Calculated properties

When Co3N (P6322) is calculated with MACE-MPA-0 (machine-learned potential), the cell volume (8 atoms) is 75.35 Å³.
We ran r²SCAN on hexagonal CsTlAlF5 (P-6m2, #187) and found that its volume of the unit cell is 305.8 Å³, its number of formula units Z is 2 and its volume per atom is 19.11 Å³.
We ran PBEsol on monoclinic Co2Ni2AgAl5 (P2/m, #10) and found that its cell volume V is 123.6 Å³ and its number of atoms in the cell is 10.
When rhombohedral Zr2AlB6 (R-3m, #166) is calculated with LAK, the unit cell volume (hexagonal axes, Z = 3) is 268.0 Å³.